Calculated properties

1. monoclinic La6IrPt2Br3 (C2/m): r2SCAN+rVV10 absorption cross section per unit volume of a small sphere in water from 400 to 700 nm 18 μm²/μm³, absorption cross section per unit volume of a small sphere in water from 700 to 1350 nm 9.4 μm²/μm³